Computed values

Crystal & Symmetry & Method & Density [g/cm³] & Cohesive energy [eV/atom] & States at Fermi level [per eV per atom] \\
\hline
BaBiTa2N5 & Amm2 & DFT (r2SCAN) & 9.83 & 5.69 & 0.031 \\